Calculated properties

rhombohedral barium metatitanate (R3m) by DFT-PBE → unit cell volume (hexagonal axes, Z = 3) 203.1 Å³, volume per atom 13.54 Å³
Co1 Fe2 Ni4 Pd1 (Pmmm) by DFT-PBEsol → unit cell volume 89.63 Å³, number of atoms in the cell 8, volume per atom 11.20 Å³